First-principles data

When ThRu2Si2 in #139 is calculated with r²SCAN, the vibrational free energy at 50 K is 42 meV per atom, the vibrational free energy at 100 K is 39 meV per atom, the vibrational free energy at 200 K is 24 meV per atom, the vibrational free energy at 298 K is -1 meV per atom, the vibrational free energy at 600 K is -117 meV per atom and the vibrational free energy at 1000 K is -330 meV per atom.
We ran r²SCAN on BaSr2Si3O9 in #2 and found that its vibrational free energy at 50 K is 80 meV per atom, its vibrational free energy at 100 K is 78 meV per atom, its vibrational free energy at 200 K is 68 meV per atom, its vibrational free energy at 298 K is 51 meV per atom, its vibrational free energy at 600 K is -34 meV per atom and its vibrational free energy at 1000 K is -199 meV per atom.
When Cs2PaF7 in #15 is calculated with r²SCAN, the vibrational free energy at 50 K is 38 meV per atom, the vibrational free energy at 100 K is 33 meV per atom, the vibrational free energy at 200 K is 13 meV per atom, the vibrational free energy at 298 K is -17 meV per atom, the vibrational free energy at 600 K is -149 meV per atom and the vibrational free energy at 1000 K is -382 meV per atom.
When Ni7Pt in #225 is calculated with r²SCAN, the vibrational free energy at 50 K is 36 meV per atom, the vibrational free energy at 100 K is 33 meV per atom, the vibrational free energy at 200 K is 19 meV per atom, the vibrational free energy at 298 K is -6 meV per atom, the vibrational free energy at 600 K is -126 meV per atom and the vibrational free energy at 1000 K is -344 meV per atom.
We ran r²SCAN on Cu2ZnSiTe3S in #8 and found that its vibrational free energy at 50 K is 30 meV per atom, its vibrational free energy at 100 K is 25 meV per atom, its vibrational free energy at 200 K is 3 meV per atom, its vibrational free energy at 298 K is -30 meV per atom, its vibrational free energy at 600 K is -172 meV per atom and its vibrational free energy at 1000 K is -421 meV per atom.
We ran r²SCAN+U on Cs2CrF6 in #225 and found that its vibrational free energy at 50 K is 43 meV per atom, its vibrational free energy at 100 K is 38 meV per atom, its vibrational free energy at 200 K is 18 meV per atom, its vibrational free energy at 298 K is -11 meV per atom, its vibrational free energy at 600 K is -141 meV per atom and its vibrational free energy at 1000 K is -371 meV per atom.
We ran r²SCAN on Ba3Al2Si2 in #71 and found that its vibrational free energy at 50 K is 28 meV per atom, its vibrational free energy at 100 K is 23 meV per atom, its vibrational free energy at 200 K is 0.0 meV per atom, its vibrational free energy at 298 K is -34 meV per atom, its vibrational free energy at 600 K is -181 meV per atom and its vibrational free energy at 1000 K is -434 meV per atom.
We ran r²SCAN on LiAsO3 in C2/c and found that its vibrational free energy at 50 K is 77 meV per atom, its vibrational free energy at 100 K is 75 meV per atom, its vibrational free energy at 200 K is 67 meV per atom, its vibrational free energy at 298 K is 52 meV per atom, its vibrational free energy at 600 K is -29 meV per atom and its vibrational free energy at 1000 K is -190 meV per atom.
When RbHo2Cu3S5 in Cmcm is calculated with r²SCAN, the vibrational free energy at 50 K is 30 meV per atom, the vibrational free energy at 100 K is 25 meV per atom, the vibrational free energy at 200 K is 4 meV per atom, the vibrational free energy at 298 K is -28 meV per atom, the vibrational free energy at 600 K is -169 meV per atom and the vibrational free energy at 1000 K is -415 meV per atom.
We ran r²SCAN on Cd2(SeO3)F2 in #62 and found that its vibrational free energy at 50 K is 53 meV per atom, its vibrational free energy at 100 K is 49 meV per atom, its vibrational free energy at 200 K is 35 meV per atom, its vibrational free energy at 298 K is 11 meV per atom, its vibrational free energy at 600 K is -99 meV per atom and its vibrational free energy at 1000 K is -302 meV per atom.
When CuMg(SO4)2 in P21/c is calculated with r²SCAN, the vibrational free energy at 50 K is 95 meV per atom, the vibrational free energy at 100 K is 94 meV per atom, the vibrational free energy at 200 K is 86 meV per atom, the vibrational free energy at 298 K is 72 meV per atom, the vibrational free energy at 600 K is 0.0 meV per atom and the vibrational free energy at 1000 K is -147 meV per atom.
We ran r²SCAN on Nd2O2(O2) in C2/m and found that its vibrational free energy at 50 K is 58 meV per atom, its vibrational free energy at 100 K is 56 meV per atom, its vibrational free energy at 200 K is 46 meV per atom, its vibrational free energy at 298 K is 27 meV per atom, its vibrational free energy at 600 K is -68 meV per atom and its vibrational free energy at 1000 K is -251 meV per atom.